Simulation summary

CuAlZrS4 in Imma, No. 74
functional: r²SCAN
shear modulus G: 39.8 GPa
Young modulus: 104 GPa
Poisson ratio: 0.31
D_calc: 3.86 g cm⁻³
bulk modulus: 89.6 GPa
universal anisotropy index A^U: 0.60